{"formula": "ordered Hf₀.₅Zr₀.₅Ag₂", "sg": "P4/mmm, tetragonal", "xc": "r2SCAN", "cell volume V (6 atoms) [Å³]": 111.9}
{"formula": "CsMg2GaSe4", "sg": "I-42m", "xc": "PBEsol", "cell volume V (Z = 2) [Å³]": 447.7}
{"formula": "CuHg2GaSe4", "sg": "I-4", "xc": "r2SCAN+rVV10", "cell volume V [Å³]": 399.8, "number of formula units Z": 2}
{"formula": "Zr5B4Cl", "sg": "P-3m1", "xc": "PBE", "cell volume V (20 atoms) [Å³]": 312.2}